crystal	space group	case	theory	result
B1 Co2(111)	Fddd, No. 70	terminated by Co over 2 Co	r2SCAN	outer atoms move out from slab middle (Co) -0.23 Å
F4 In2 Zn1	I4/mmm, No. 139	-	r2SCAN shifted to the HSE06 gap	refractive index at long wavelengths 2.02; electronic permittivity 4.06; refractive index at 589 nm 2.13; birefringence at long wavelengths 0.025; birefringence at 589 nm 0.036; Abbe number 11